[r2SCAN meta-GGA] monoclinic Sn5Cu3Pt2Hf2Sc3 in #5: unit cell volume = 613.8 Å³, number of formula units Z = 2, volume per atom = 20.46 Å³
[PET-OMat-S (machine-learned potential)] willemite-II Si3N4 in #220: unit-cell volume = 273.4 Å³, number of formula units Z = 4
[PBE+D3(BJ)] orthorhombic SbNbCl4I4 in #44: unit-cell volume = 636.4 Å³, number of atoms in the cell = 20
[r2SCAN meta-GGA] rhombohedral Pt2NiZnO6 in #146: conventional cell volume (hexagonal axes) = 319.8 Å³, number of formula units Z = 3
[SevenNet-l3i5 (machine-learned potential)] T-NbYO4: unit cell volume (Z = 4) = 308.6 Å³
[GFN1-xTB (tight binding)] trigonal SiGe in #156: unit-cell volume = 185.4 Å³, number of formula units Z = 4
[rev-vdW-DF2] monoclinic Ni2Cl3Br in #12: volume of the unit cell = 493.1 Å³, number of formula units Z = 4
[DFT (PBE)] rhombohedral Ru4Ge3Si in #146: conventional cell volume (hexagonal axes) = 342.8 Å³, number of formula units Z = 3
[MACE-MPA-0 (machine-learned potential)] cubic Pb2CaTeO6 in #225: unit-cell volume = 592.6 Å³, number of formula units Z = 4
[DFT (PBEsol)] rhombohedral Ga2PSb in #160: volume of the unit cell (hexagonal axes) = 293.6 Å³, number of formula units Z = 3
[PET-MAD-S 1.6 (machine-learned potential)] hexagonal LaSF in #194: conventional cell volume = 117.1 Å³, number of formula units Z = 2, volume per atom = 19.52 Å³
[r2SCAN meta-GGA] trigonal CdMgSSe in #156: volume of the unit cell = 103.1 Å³, number of formula units Z = 1
[DFT (PBE)] monoclinic SiGeS4 in #4: unit cell volume = 303.7 Å³, number of formula units Z = 2
[PET-OMat-S (machine-learned potential)] tetragonal PtWGe in #129: unit-cell volume = 102.0 Å³, number of formula units Z = 2
[r2SCAN meta-GGA] rhombohedral SnNiAu2 in #160: unit cell volume (hexagonal axes, 12 atoms) = 220.4 Å³
[SevenNet-l3i5 (machine-learned potential)] VW in Cmmm: volume of the conventional unit cell = 59.51 Å³, number of formula units Z = 2
[DFT (PBEsol)] LiI in P63mc: unit cell volume = 127.0 Å³, number of formula units Z = 2, volume per atom = 31.76 Å³
[HISS] BaNbSbO6 in Cm: unit cell volume (Z = 2) = 281.3 Å³
[MACE-MPA-0 (machine-learned potential)] tetragonal NbLaO4 in #88: conventional cell volume = 348.6 Å³, number of atoms in the cell = 24
[PBE+SOC] rock-salt TiC in Fm-3m: volume of the conventional unit cell (8 atoms) = 81.33 Å³
[HSE06 hybrid DFT] tetragonal CuBaGe3 in #107: volume of the conventional unit cell (Z = 2) = 212.6 Å³, volume per atom = 21.26 Å³
[MS0] Ti6Ru2CoNiCu2 in I4mm: unit cell volume (24 atoms) = 333.9 Å³
[HSE06 hybrid DFT] Cs4KClI4 in Immm: volume of the conventional unit cell = 1082 Å³, number of formula units Z = 2
[DFT (PBE)] cubic PbZrBa2O6 in #225: unit cell volume = 626.8 Å³, number of atoms in the cell = 40
[r2SCAN meta-GGA] orthorhombic Li3BrI2 in #44: unit cell volume = 361.4 Å³, number of formula units Z = 2
[r2SCAN meta-GGA] rhombohedral Nb2CN in #166: cell volume (hexagonal axes, Z = 6) = 264.0 Å³
[rVV10] Bi5SbSe2Te7 in P3m1: cell volume = 515.4 Å³, number of atoms in the cell = 15
[B1WC] elpasolite InNaCs2F6: unit-cell volume (Z = 4) = 694.1 Å³
[SevenNet-l3i5 (machine-learned potential)] orthorhombic AlIn4N5 in #44: volume of the conventional unit cell = 298.0 Å³, number of atoms in the cell = 20
[Stillinger-Weber (force field)] tetragonal ZnHg4SeTe4 in #119: cell volume V (20 atoms) = 628.5 Å³
[r2SCAN meta-GGA] monoclinic Sc6Sb2TeSe3 in #12: unit cell volume = 547.7 Å³, number of formula units Z = 2
[r2SCAN meta-GGA] CsAg2F5 in C2/c: cell volume V (32 atoms) = 592.6 Å³